Calculated properties

Task: estimate the r²SCAN result for NbFe4Rh [F-43m].
Answer: convex hull distance ΔE_hull 61 meV/atom, E_coh per atom 5.18 eV atom⁻¹, DOS at the Fermi level 1.02 per eV per atom, bare electronic specific heat coefficient γ 14.34 mJ/(mol K²) and mass per unit volume 8.89 g/cm³

Q: What does r²SCAN give for Ba2SrCaPd [P4/mmm]?
A: The convex hull distance ΔE_hull is 52 meV/atom, the E_coh per atom is 2.68 eV atom⁻¹, the DOS at the Fermi level is 0.78 per eV per atom, the bare electronic specific heat coefficient γ is 9.25 mJ/(mol K²) and the mass per unit volume is 3.58 g/cm³.

Task: estimate the r2SCAN+rVV10 result for AgMgZn2Se4 [I-42m].
Answer: convex hull distance ΔE_hull 116 meV/atom, E_coh per atom 3.09 eV atom⁻¹, DOS at the Fermi level 0.61 per eV per atom, bare electronic specific heat coefficient γ 11.52 mJ/(mol K²) and mass per unit volume 5.00 g/cm³

Task: estimate the r²SCAN result for La3Nb2P2N4 [I4/mmm].
Answer: convex hull distance ΔE_hull 81 meV/atom, E_coh per atom 6.08 eV atom⁻¹, DOS at the Fermi level 0.20 per eV per atom, bare electronic specific heat coefficient γ 5.2 mJ/(mol K²) and mass per unit volume 6.25 g/cm³

Task: estimate the r²SCAN result for Ba2UVS6 [Fm-3m].
Answer: convex hull distance ΔE_hull 17 meV/atom, E_coh per atom 5.09 eV atom⁻¹, DOS at the Fermi level 0.32 per eV per atom, bare electronic specific heat coefficient γ 7.5 mJ/(mol K²), mass per unit volume 5.12 g/cm³ and E_form (SOC) -1.891 eV atom⁻¹

Q: What does r²SCAN give for Ba6ZnGa3 [P21/m]?
A: The convex hull distance ΔE_hull is 93 meV/atom, the E_coh per atom is 2.47 eV atom⁻¹, the DOS at the Fermi level is 0.66 per eV per atom, the bare electronic specific heat coefficient γ is 15.5 mJ/(mol K²) and the mass per unit volume is 4.95 g/cm³.

Task: estimate the r²SCAN result for Ag3(O2)F2 [C2/m].
Answer: convex hull distance ΔE_hull 104 meV/atom, E_coh per atom 2.90 eV atom⁻¹, DOS at the Fermi level 0.19 per eV per atom, bare electronic specific heat coefficient γ 3.08 mJ/(mol K²) and mass per unit volume 6.89 g/cm³

Task: estimate the r²SCAN result for Sc2WCo5B2 [P4/mbm].
Answer: convex hull distance ΔE_hull 27 meV/atom, E_coh per atom 5.55 eV atom⁻¹, DOS at the Fermi level 0.34 per eV per atom, bare electronic specific heat coefficient γ 7.9 mJ/(mol K²), mass per unit volume 8.51 g/cm³ and E_form (SOC) -0.347 eV atom⁻¹

Q: What does r²SCAN give for CaLaAuGa [F-43m]?
A: The convex hull distance ΔE_hull is 67 meV/atom, the E_coh per atom is 3.78 eV atom⁻¹, the DOS at the Fermi level is 0.69 per eV per atom, the bare electronic specific heat coefficient γ is 6.48 mJ/(mol K²), the mass per unit volume is 7.24 g/cm³ and the E_form (SOC) is -0.717 eV atom⁻¹.

Q: What does r²SCAN give for Ta2VSi2 [P4/mbm]?
A: The convex hull distance ΔE_hull is 67 meV/atom, the E_coh per atom is 6.58 eV atom⁻¹, the DOS at the Fermi level is 0.41 per eV per atom, the bare electronic specific heat coefficient γ is 4.90 mJ/(mol K²), the mass per unit volume is 10.5 g/cm³ and the E_form (SOC) is -0.592 eV atom⁻¹.

Q: What does r2SCAN+rVV10 give for Sb2Se [P2/m]?
A: The convex hull distance ΔE_hull is 104 meV/atom, the E_coh per atom is 2.82 eV atom⁻¹, the DOS at the Fermi level is 0.36 per eV per atom, the bare electronic specific heat coefficient γ is 2.52 mJ/(mol K²), the mass per unit volume is 6.54 g/cm³ and the E_form (SOC) is -0.054 eV atom⁻¹.

Task: estimate the r²SCAN result for Na4Sc3PaSe8 [R-3m].
Answer: convex hull distance ΔE_hull 22 meV/atom, E_coh per atom 4.43 eV atom⁻¹, DOS at the Fermi level 0.52 per eV per atom, bare electronic specific heat coefficient γ 19.5 mJ/(mol K²), mass per unit volume 4.73 g/cm³ and E_form (SOC) -1.747 eV atom⁻¹

Task: estimate the r²SCAN result for Nb2V4C3S3 [C2/c].
Answer: convex hull distance ΔE_hull 114 meV/atom, E_coh per atom 6.14 eV atom⁻¹, DOS at the Fermi level 0.46 per eV per atom, bare electronic specific heat coefficient γ 13.0 mJ/(mol K²) and mass per unit volume 5.88 g/cm³

Task: estimate the r²SCAN result for Ag2FeF6 [C2/m].
Answer: convex hull distance ΔE_hull 26 meV/atom, E_coh per atom 3.59 eV atom⁻¹, DOS at the Fermi level 0.32 per eV per atom, bare electronic specific heat coefficient γ 6.75 mJ/(mol K²) and mass per unit volume 5.26 g/cm³

Q: What does r2SCAN+rVV10 give for La10NiSb5 [Pmc21]?
A: The convex hull distance ΔE_hull is 19 meV/atom, the E_coh per atom is 4.85 eV atom⁻¹, the DOS at the Fermi level is 0.88 per eV per atom, the bare electronic specific heat coefficient γ is 33.3 mJ/(mol K²), the mass per unit volume is 6.75 g/cm³ and the E_form (SOC) is -1.029 eV atom⁻¹.

Q: What does r²SCAN give for MoNiIr2 [I4/mmm]?
A: The convex hull distance ΔE_hull is 50 meV/atom, the E_coh per atom is 6.35 eV atom⁻¹, the DOS at the Fermi level is 0.88 per eV per atom, the bare electronic specific heat coefficient γ is 8.24 mJ/(mol K²), the mass per unit volume is 16.4 g/cm³ and the E_form (SOC) is -0.225 eV atom⁻¹.

Q: What does r²SCAN give for PbMgPuO6 [P-31c]?
A: The convex hull distance ΔE_hull is 110 meV/atom, the E_coh per atom is 4.84 eV atom⁻¹, the DOS at the Fermi level is 0.22 per eV per atom, the bare electronic specific heat coefficient γ is 4.59 mJ/(mol K²), the mass per unit volume is 7.88 g/cm³ and the E_form (SOC) is -2.120 eV atom⁻¹.

Task: estimate the r2SCAN+rVV10 result for Pb2U3Se8 [C2/m].
Answer: convex hull distance ΔE_hull 88 meV/atom, E_coh per atom 4.70 eV atom⁻¹, DOS at the Fermi level 0.39 per eV per atom, bare electronic specific heat coefficient γ 11.8 mJ/(mol K²), mass per unit volume 7.03 g/cm³ and E_form (SOC) -1.142 eV atom⁻¹

Task: estimate the r²SCAN result for HfRuGa2 [P21/m].
Answer: convex hull distance ΔE_hull 82 meV/atom, E_coh per atom 5.09 eV atom⁻¹, DOS at the Fermi level 0.48 per eV per atom, bare electronic specific heat coefficient γ 4.48 mJ/(mol K²), mass per unit volume 10.73 g/cm³ and E_form (SOC) -0.505 eV atom⁻¹

Task: estimate the r²SCAN result for Al2Ti7O15 [C2/m].
Answer: convex hull distance ΔE_hull 5 meV/atom, E_coh per atom 6.70 eV atom⁻¹, DOS at the Fermi level 0.28 per eV per atom, bare electronic specific heat coefficient γ 16.1 mJ/(mol K²) and mass per unit volume 4.17 g/cm³

Task: estimate the r²SCAN result for Zr2Si [I4/mmm].
Answer: convex hull distance ΔE_hull 99 meV/atom, E_coh per atom 6.08 eV atom⁻¹, DOS at the Fermi level 0.54 per eV per atom, bare electronic specific heat coefficient γ 3.84 mJ/(mol K²) and mass per unit volume 5.98 g/cm³
Measurements on Zr2Si (I4/mcm) find a density of 5.99 g/cm³.

Task: estimate the r²SCAN result for La5MgAl3 [P63/mcm].
Answer: convex hull distance ΔE_hull 80 meV/atom, E_coh per atom 3.84 eV atom⁻¹, DOS at the Fermi level 1.00 per eV per atom, bare electronic specific heat coefficient γ 21.15 mJ/(mol K²) and mass per unit volume 4.98 g/cm³

Q: What does r²SCAN give for Sc2SnS [R-3m]?
A: The convex hull distance ΔE_hull is 81 meV/atom, the E_coh per atom is 4.92 eV atom⁻¹, the DOS at the Fermi level is 0.60 per eV per atom, the bare electronic specific heat coefficient γ is 5.68 mJ/(mol K²), the mass per unit volume is 4.81 g/cm³ and the E_form (SOC) is -1.352 eV atom⁻¹.

Q: What does r²SCAN give for NaEuCoH6 [F-43m]?
A: The convex hull distance ΔE_hull is 0.0 meV/atom, the E_coh per atom is 2.93 eV atom⁻¹, the DOS at the Fermi level is 0.17 per eV per atom, the bare electronic specific heat coefficient γ is 3.60 mJ/(mol K²) and the mass per unit volume is 4.46 g/cm³.